| Formula | Symmetry | System | Method | Remark | Result |
|---|---|---|---|---|---|
| La4N2Se3 | C2/c | interstitial La | r2SCAN+rVV10 with HSE06 band edges | further charges may be stable | photoluminescence linewidth at 300 K for recombination of a valence-band hole with the defect in charge state +2 0.28 eV |
| SrMgZnF₆ | No. 163 | vacancy on the F sublattice | r2SCAN with HSE06 band edges | further charges may be stable | photoluminescence linewidth at 300 K for recombination of a valence-band hole with the defect in charge state -1 0.88 eV |
| tetragonal BaO₂ | No. 139 | F substituting for O | r2SCAN with HSE06 band edges | further charges may be stable | luminescence band width at 300 K for capture of an electron by the defect with charge 0 0.80 eV |
| Sc₂In₄O₉ | No. 165 | vacancy on the In sublattice, Wyckoff position 4d (1/3, 2/3, 0.02) | r2SCAN with HSE06 band edges | further charges may be stable | luminescence band width at 300 K for capture of an electron by the defect with charge -2 0.67 eV |
| 4H-SiC | No. 186 | Mo substituting for Si, 2a site at (0, 0, 0) | r2SCAN with HSE06 band edges | - | luminescence band width at 300 K for capture of an electron by the defect with charge +1 0.40 eV |
| Ba₂LaNbO₆ | No. 12 | La-on-Nb antisite defect | r2SCAN with HSE06 band edges | further charges may be stable | luminescence band width at 300 K for capture of an electron by the defect with charge -1 0.44 eV |
| BaPdTeO₆ | No. 149 | K substituting for Ba | r2SCAN with HSE06 band edges | further charges may be stable | luminescence band width at 300 K for capture of an electron by the defect with charge 0 0.46 eV |
| Mg3Al2Si3O12 | Ia-3d | Ti on Al's site | r2SCAN with HSE06 band edges | - | photoluminescence linewidth at 300 K for recombination of a valence-band hole with the defect in charge state 0 0.82 eV |
| SrCa₂P₂ | No. 164 | vacancy on the Ca sublattice | r2SCAN+rVV10 with HSE06 band edges | - | luminescence band width at 300 K for capture of an electron by the defect with charge +2 0.31 eV |
| TiSn₃O₈ | No. 71 | vacancy on the Ti sublattice | r2SCAN with HSE06 band edges | further charges may be stable | luminescence band width at 300 K for capture of an electron by the defect with charge -3 0.58 eV |
| titanite-type CaAlTaO₅ | - | vacancy on the Al sublattice | r2SCAN with HSE06 band edges | - | luminescence band width at 300 K for capture of an electron by the defect with charge -2 0.80 eV |
| Rb2Bi2(SeO3)3F2 | Cm | F on O's site, site 2a at 0.94 0 0.42 | r2SCAN with HSE06 band edges | further charges may be stable | photoluminescence linewidth at 300 K for recombination of a valence-band hole with the defect in charge state 0 0.68 eV |